- TlLa<sub>2</sub>ScO<sub>6</sub> (P2<sub>1</sub>/c): r2SCAN principal component of the electric field gradient at the scandium site 0.95 ×10²¹ V/m², Sc-site field-gradient asymmetry parameter 0.98, magnitude of C<sub>Q</sub>(Sc) 5.07 MHz, highest-frequency Sc NQR line 0.974 MHz
- Cu<sub>2</sub>HgSiSe<sub>4</sub> (I-42m): r2SCAN F<sub>vib</sub>(50 K) 28 meV/atom, F<sub>vib</sub>(100 K) 22 meV/atom, F<sub>vib</sub>(200 K) -2 meV/atom, F<sub>vib</sub>(298 K) -37 meV/atom, F<sub>vib</sub>(600 K) -186 meV/atom, F<sub>vib</sub>(1000 K) -443 meV/atom
- LaLu<sub>5</sub>WO<sub>12</sub> (P1): PBEsol shear modulus (VRH average) 62.86 GPa, Young's modulus (Voigt–Reuss–Hill average) 165.4 GPa, Poisson's ratio (Hill) 0.316, v<sub>L</sub> (polycrystal) 5.027 km s⁻¹, aggregate shear-wave velocity V<sub>S</sub> 2.607 km s⁻¹
- TaO(AsO<sub>4</sub>) (Cmc2<sub>1</sub>): r2SCAN crystal density 5.11 g/cm3, formation energy with respect to competing phases -57 meV/atom, E<sub>coh</sub> per atom 5.76 eV/atom
- Fe<sub>5</sub>Ni<sub>2</sub>Pt (I4/mmm): r2SCAN with spin–orbit coupling nickel orbital moment m<sub>orb</sub> for S ∥ c 0.040 μB, platinum orbital moment m<sub>orb</sub> for S ∥ c 0.096 μB, Ni orbital moment for magnetization along the a axis 0.041 μB, Pt orbital moment for magnetization along the a axis 0.103 μB
- In<sub>2</sub>Ga<sub>5</sub> (C2/m): r2SCAN real part of the dielectric function at 633 nm -39, imaginary part of the dielectric function at 633 nm 33
- TaNiS<sub>5</sub> (Cmcm): r2SCAN+rVV10 absorption cross section per particle volume (C<sub>abs</sub>/V) for a small sphere immersed in water, 400 to 700 nm 19 μm²/μm³, absorption cross section per particle volume (C<sub>abs</sub>/V) for a small sphere immersed in water, 700 to 1350 nm 5.7 μm²/μm³
- Gd<sub>3</sub>ONSe<sub>2</sub> (C2/m): r2SCAN F<sub>vib</sub>(50 K) 39 meV/atom, F<sub>vib</sub>(100 K) 35 meV/atom, F<sub>vib</sub>(200 K) 17 meV/atom, F<sub>vib</sub>(298 K) -10 meV/atom, F<sub>vib</sub>(600 K) -137 meV/atom, F<sub>vib</sub>(1000 K) -363 meV/atom